Calculated properties

palladium bismuth arsenide (Pd4BiAs) in C2/c, #15 / DFT (r2SCAN) / width of hyperbolic range: 0.00 eV / mean interband ε2 from 800 to 2500 nm: 34